Calculations on SnS2 [I4/mmm] with r2SCAN+rVV10 yield a unit cell volume (12 atoms) of 242.4 Å³ and a volume per atom of 20.20 Å³.

With r²SCAN, we obtain for yttrium niobium germanide (Y$_{2}$Nb$_{3}$Ge$_{4}$) [Pnma, No. 62] a unit cell volume (36 atoms) of 680.4 Å³.

With r2SCAN+rVV10, we obtain for tungsten molybdenum sulfide (W$_{2}$MoS$_{6}$) [Cm, No. 8] a unit cell volume of 325.7 Å³ and a number of atoms in the cell of 18.

Calculations on Li2BeSiO4 [Pc] with PBE+D3(BJ) yield a unit cell volume (16 atoms) of 141.2 Å³ and a volume per atom of 8.825 Å³.

Calculations on rutile hafnium oxide with GGA-PBE yield a unit cell volume of 76.06 Å³, a number of formula units Z of 2 and a volume per atom of 12.68 Å³.

With r²SCAN, we obtain for RbNa$_{2}$Sc(PO$_{4}$)$_{2}$ [P-3m1, No. 164] a unit cell volume of 181.4 Å³ and a number of atoms in the cell of 14.

Calculations on CaAuInGa intermetallic [C2/m, No. 12] with PET-OMat-S (machine-learned potential) yield a unit cell volume (Z = 4) of 359.3 Å³ and a volume per atom of 22.45 Å³.

With HSE06, we obtain for barium lutetium oxide (Ba$_{3}$Lu$_{4}$O$_{9}$) [R32, No. 155] a unit cell volume (hexagonal axes, 48 atoms) of 780.0 Å³.

With GGA-PBE, we obtain for Y$_{4}$Sb$_{2}$S$_{3}$ [P-43m, No. 215] a unit cell volume (9 atoms) of 306.9 Å³.

Calculations on RbMnBr3 [P63/mmc] with PET-OMat-S (machine-learned potential) yield a unit cell volume of 332.5 Å³ and a number of atoms in the cell of 10.

With r2SCANh+SOC, we obtain for InGa5PAs5 [P3m1] a unit cell volume of 277.0 Å³ and a number of formula units Z of 1.

Calculations on MgSnN$_{2}$ (magnesium tin nitride) [Ima2, No. 46] with PBE+D3 yield a unit cell volume of 274.5 Å³ and a number of formula units Z of 4.

With LDA, we obtain for ScInP2 [P4/mmm] a unit cell volume of 76.56 Å³ and a number of formula units Z of 1.

With r2SCAN+D3(BJ), we obtain for Li$_{3}$AgGe$_{2}$O$_{6}$ [P2$_{1}$, No. 4] a unit cell volume of 280.5 Å³ and a number of atoms in the cell of 24.

With BEEF-vdW, we obtain for Pd2AgCu3 [Fddd] a unit cell volume (Z = 8) of 700.0 Å³ and a volume per atom of 14.58 Å³.

Calculations on Zn$_{2}$Si$_{2}$C$_{3}$ [R3m, No. 160] with PET-OMat-S (machine-learned potential) yield a unit cell volume (hexagonal axes) of 238.7 Å³ and a number of formula units Z of 3.

Calculations on CsTlCrO4 [P21/m] with r²SCAN yield a unit cell volume of 275.1 Å³ and a number of atoms in the cell of 14.

With SevenNet-l3i5 (machine-learned potential), we obtain for WAg [Pmma] a unit cell volume (4 atoms) of 66.23 Å³.

With GGA-PBEsol, we obtain for Si3Ge5O16 [P1] a unit cell volume of 302.9 Å³ and a number of formula units Z of 1.

With HSE06, we obtain for LiNbO3-type zinc metastannate [R3c, No. 161] a unit cell volume (hexagonal axes) of 338.3 Å³ and a number of formula units Z of 6.

With EAM (force field), we obtain for CoNiAl$_{5}$ intermetallic [Cm, No. 8] (remark: doubtful: it relaxed to a cell whose proportions differ from the given one's by over 8%) a unit cell volume of 210.5 Å³ and a number of atoms in the cell of 14.

Calculations on Mo$_{7}$Ir intermetallic [Pm-3, No. 200] with OFR2 yield a unit cell volume (8 atoms) of 123.2 Å³.

With r2SCAN+rVV10, we obtain for C$_{15}$H$_{10}$BrClO$_{2}$S [P-1, No. 2] a unit cell volume of 682.8 Å³, a number of formula units Z of 2 and a volume per atom of 11.38 Å³.

With GGA-PBE, we obtain for GaAl$_{5}$P$_{5}$N [Cm, No. 8] a unit cell volume of 452.6 Å³ and a number of atoms in the cell of 24.

Calculations on ZrCuSiAs-type LaZnAsO with r²SCAN yield a unit cell volume (8 atoms) of 152.3 Å³ and a volume per atom of 19.04 Å³.

Calculations on In$_{2}$GaAsP$_{2}$ [Imm2, No. 44] with LDA yield a unit cell volume of 285.8 Å³ and a number of atoms in the cell of 12.

Calculations on RbLaSeS [R3m] with r2SCAN+rVV10 yield a unit cell volume (hexagonal axes, Z = 3) of 383.4 Å³.

With HSE06, we obtain for TiO2(B) [C2/m] a unit cell volume (24 atoms) of 282.7 Å³ and a volume per atom of 11.78 Å³.

With r²SCAN, we obtain for Gd$_{4}$Au$_{5}$Sn$_{3}$ intermetallic [P-43m, No. 215] a unit cell volume of 305.9 Å³ and a number of formula units Z of 1.

Calculations on ZrSe$_{2}$ (zirconium diselenide) [R-3m, No. 166] with HSE06+D3 yield a unit cell volume (hexagonal axes) of 240.4 Å³ and a number of atoms in the cell of 9.

With PET-OMat-S (machine-learned potential), we obtain for Ge$_{3}$Si$_{3}$P$_{8}$ [P-6, No. 174] a unit cell volume of 321.6 Å³, a number of formula units Z of 1 and a volume per atom of 22.97 Å³.

Calculations on KTaO$_{3}$ (potassium tantalate) [C2/m, No. 12] with SevenNet-l3i5 (machine-learned potential) yield a unit cell volume (40 atoms) of 653.5 Å³.